Simulation summary

crystal & symmetry & functional & effective LO phonon energy ħω_LO [meV] \\
\hline
yttrium copper antimonide Y3Cu3Sb4 & #220 & DFT-r2SCAN & 18 \\